{"compound": "monoclinic GaS", "space_group": "C2/m", "system": "at 600 K", "method": "r2SCAN+rVV10", "κph ∥ a [W/(m K)]": 2.1, "lattice thermal conductivity along [010] [W/(m K)]": 11, "κ_lat (c axis) [W/(m K)]": 2.6}
{"compound": "monoclinic CdPSbSn", "space_group": "Cc", "system": "at 600 K", "method": "r2SCAN+rVV10", "lattice heat conductivity [W/(m K)]": 2.7, "phonon thermal conductivity of the isotopically pure crystal [W/(m K)]": 2.7, "lattice thermal conductivity κL for 100 nm grains [W/(m K)]": 1.5, "phononic thermal diffusivity [mm²/s]": 2.0, "CV/V [MJ/(m³ K)]": 1.39, "mode-heat-capacity-weighted average anharmonic linewidth as a percentage of frequency": 2.8}